[r²SCAN+rVV10] Ca2NbN2 (P-3m1): K0 = 92 GPa
[B3LYP] CuAlTeS (Cc): theoretical band gap = 2.66 eV
[r²SCAN] hexagonal Y3Mg3Pt2Al (P-62m, hexagonal): volume-specific absorption cross-section σ_abs/V of a small sphere in H₂O (400–700 nm) = 21 μm²/μm³, volume-specific absorption cross-section σ_abs/V of a small sphere in H₂O (700–1350 nm) = 5.2 μm²/μm³
[HSE] wurtzite ZnS, Fe_Zn: E_ZPL (electron capture, initial charge +1) = 2.86 eV, structural relaxation energy after a defect of charge +1 captures an electron = 0.34 eV, average vibrational quantum for electron capture by a centre of charge +1 = 37 meV, lower bound on the electron–phonon coupling strength (Huang–Rhys S) for electron capture at defect charge +1 = 9.2, classical barrier for electron capture by multiphonon emission at a center of charge +1 = 4.67 eV, photoluminescence peak energy for radiative recombination of a conduction-band electron with the defect in charge state +1 = 2.52 eV
[r²SCAN] cubic NaEuB12 (Fm-3m, cubic): optical reflectivity R at 450 nm = 29 %, optical reflectivity R at 550 nm = 20 %, optical reflectivity R at 633 nm = 16 %, optical reflectivity R at 650 nm = 15 %
[r²SCAN] SmMnSbO (P4/nmm), at 300 K: a-axis lattice thermal conductivity = 7.4 W/m-K, lattice thermal conductivity along [010] = 7.4 W/m-K, κL along c = 2.9 W/m-K
[r²SCAN] orthorhombic Ti3Rh2Cu (Cmmm, orthorhombic): shortest Ti–Cu distance = 2.64 angstrom, shortest Ti–Rh distance = 2.66 angstrom
[r²SCAN] Sc4AuSnN2 (P-6m2): width of the energy range where the principal components of Re ε differ in sign = 0.06 eV, ⟨ε2^inter⟩ (800–2500 nm) = 36
[r²SCAN] tetragonal Fe3Rh4Ge (P4/mmm, tetragonal): V/N = 13.3 A^3/atom
[GGA-PBEsol] Nb2AlC MAX phase (P63/mmc): electronic density of states near the Fermi level (within about 0.2 eV) = 0.394 states/eV per atom
[r²SCAN+U] triclinic Na3Ni3AsO8 (P-1, triclinic): electron effective mass along a direction 17° from [100] = 1.6 m_e, conduction-band effective mass at 14° from [110] = 2.4 m_e, electron m* at 3° relative to the a–b plane normal = 6.3 m_e
[r²SCAN] Sc3PtO (Cmcm): number of electrons per f.u. not assigned to any atom = 0.15